With r2SCAN with HSE06 band edges, we obtain for Ge on Dy's site in Dy3CuGeSe7 (space group P63) (in the growth that favours it most) (remark: further charges may be stable) a formation energy with Fermi level at valence band top (charge +1) of 1.88 eV, a formation energy with Fermi level at valence band top (charge 0) of 1.27 eV and a formation energy with Fermi level at valence band top (charge -1) of 1.65 eV.

Calculations on cubic Ga<sub>2</sub>YLa (space group No. 225) with r2SCAN meta-GGA yield a mean interband ε2 from 800 to 2500 nm of 30.

With r2SCAN meta-GGA, we obtain for orthorhombic PdIr<sub>2</sub>Mg<sub>3</sub>Y<sub>2</sub>La (space group No. 38) a states at the Fermi level of 0.58 per eV per atom.

With r2SCAN+U+rVV10, we obtain for monoclinic CuTlSbBr<sub>6</sub> (space group No. 5) a volume of 32.7 Å³/atom.

Calculations on monoclinic Au<sub>2</sub>Pd<sub>5</sub>O<sub>8</sub> (space group No. 14) with DFT (PBEsol) yield a density of 8.96 g/cm³, an energy above competing phases of 57 meV/atom and a states at Fermi level of 0.08 per eV per atom.

Calculations on rhombohedral CB<sub>4</sub>Cl<sub>6</sub>O (space group No. 160) (2 GPa) with HSE06+D3 yield a calculated smallest direct gap of 5.342 eV.

With r2SCAN meta-GGA, we obtain for the HfO<sub>2</sub>/largely disordered Ti<sub>3</sub>Cd interface, with 7 O/nm² at the interface (remark: a learned potential made the glass; this method failed its lab check) an effective work function of 3.635 eV.

With r2SCAN meta-GGA, we obtain for CoIr2Te6 (space group C2/m) a sizes of spin moments (with spin-orbit coupling, Co) of 0.91 μB and a net spin moment (with spin-orbit coupling) of 0.58 μB per formula unit.

With r2SCAN+rVV10, we obtain for R-3m Bi2Te2Se(0001) on P-3m1 La2O3(0001) a work of separation of 0.30 J/m², a shortest distance across of 3.17 Å and an interface dipole of 0.06 eV.

Calculations on a Cl atom occupying a N site (Cl<sub>N</sub>) in a-N<sub>40</sub>O<sub>20</sub>Si<sub>40</sub> (mean value for the sites sampled) with HSE06 hybrid DFT (remark: this method missed its lab check in oxides; a learned potential made the glass; only 3 of 6 sites gave a value) yield a vertical level above valence band (charge -1 to 0) of 1.64 eV and a vertical level below conduction band (charge -1 to 0) of 2.94 eV.

Calculations on triclinic Ga<sub>2</sub>C (space group No. 2) with r2SCAN meta-GGA yield a formation energy of 0.03 eV/atom.

Calculations on orthorhombic Zn<sub>6</sub>Ir<sub>5</sub>Mg (space group No. 71) with r2SCAN meta-GGA yield a resistivity times mean free path along worst axis of 18.9 ×10⁻¹⁶ Ω m².

Calculations on Fm-3m NaCl(100) on top of P4/nmm LaSF(001) with r2SCAN+rVV10 yield a work of separation of 0.722 J/m², a shortest distance across of 2.66 Å and an interface dipole of -1.53 eV.

Calculations on rhombohedral Zn<sub>15</sub>Pt<sub>2</sub>Y<sub>2</sub> (space group No. 166) with r2SCAN meta-GGA yield an absorption of a small sphere in water (400 to 700 nm) of 17 μm²/μm³ and an absorption of a small sphere in water (700 to 1350 nm) of 3.6 μm²/μm³.

With r2SCAN+rVV10, we obtain for monoclinic RhBa<sub>4</sub>I<sub>2</sub>Cl (space group No. 10) a permittivity at 633 nm (ε1) of 5.2 and a permittivity at 633 nm (ε2) of 5.4.

Calculations on H at an interstitial site (H<sub>i</sub>) in cubic Ga<sub>4</sub>As<sub>3</sub>P (space group No. 215) (Δμ at the growth limit of lowest defect ΔH<sub>f</sub>) with r2SCAN with HSE06 band edges yield a formation energy with Fermi level in mid gap of 2.08 eV.

With r2SCAN meta-GGA, we obtain for Na2Ag2ThS4 (space group C2/m) a band centre from the valence band top (filled shells, S 3p) of -2.21 eV.

Calculations on rhombohedral AmRbS<sub>2</sub> (space group No. 166) with r2SCAN+rVV10 yield a calculated whole band gap of the insulating spin of 3.54 eV.

Calculations on monoclinic GeSiON<sub>2</sub> (space group No. 8) with r2SCAN shifted to the HSE06 gap yield a refractive index at long wavelengths of 1.82, an electronic permittivity of 3.33, a refractive index at 589 nm of 1.85, a birefringence at long wavelengths of 0.085, a birefringence at 589 nm of 0.089 and a Abbe number of 51.

With r2SCAN meta-GGA, we obtain for tetragonal LiEuS<sub>2</sub>O<sub>8</sub> (space group No. 118) a net magnetic moment of 0.50 μB/atom.

Calculations on monoclinic BiNiAs (space group No. 14) with r2SCAN meta-GGA yield a states at the Fermi level of 0.43 per eV per atom.

Calculations on a (001)-oriented orthorhombic V<sub>3</sub>Ti surface (space group No. 63) (8.4 Å thick film) with HSE06 hybrid DFT yield a density of states within about 0.2 eV of the Fermi level of 0.879 states/eV per atom.

With r2SCAN meta-GGA, we obtain for orthorhombic CoSmC<sub>2</sub> (space group No. 38) an elastic constant (C11) of 231 GPa, an elastic constant (C12) of 87.2 GPa, an elastic constant (C13) of 105 GPa, an elastic constant (C22) of 373 GPa, an elastic constant (C23) of 157 GPa and an elastic constant (C33) of 314 GPa.

Calculations on orthorhombic BiLiO<sub>2</sub> (space group No. 72) with HSE06 hybrid DFT yield a calculated least direct gap of 3.41 eV, a calculated band gap with spin-orbit coupling of 3.21 eV, a density of 7.06 g/cm³ and an energy above competing phases of 9 meV/atom.